{"compound": "triclinic Ag₄Sn₂S₂Te₃Se", "space_group": "P1, no. 1", "method": "vdW-DF2", "cell volume [Å³]": 398.2, "number of formula units Z": 1}
{"compound": "SrCa15SmCu31O64", "space_group": "P1", "method": "r2SCAN+U", "volume of the conventional unit cell [Å³]": 1245, "number of atoms in the cell": 112}
{"compound": "cubic BaSrWAlO₆", "space_group": "F4̄3m, no. 216", "method": "HSE06", "unit cell volume (Z = 4) [Å³]": 477.7}
{"compound": "rhombohedral Rb₂GeTeO₆", "space_group": "R3, no. 146", "method": "r2SCAN+rVV10", "unit cell volume (hexagonal axes, 30 atoms) [Å³]": 456.6}
{"compound": "trigonal Cs₃RbMg₂Br₈", "space_group": "P3̄m1, no. 164", "method": "r2SCAN+rVV10", "unit cell volume (14 atoms) [Å³]": 563.1}
{"compound": "tetragonal KAgZnS₂", "space_group": "I4̄m2, no. 119", "method": "r2SCAN", "unit cell volume [Å³]": 221.5, "number of formula units Z": 2}
{"compound": "monoclinic AgCuS₆", "space_group": "C2/m, no. 12", "method": "r2SCAN+D4", "volume of the unit cell [Å³]": 338.3, "number of formula units Z": 2, "volume per atom [Å³]": 21.14}
{"compound": "orthorhombic Ti₂Ni₄P₃", "space_group": "Pnma, no. 62", "method": "r2SCAN+rVV10", "cell volume [Å³]": 428.4, "number of formula units Z": 4}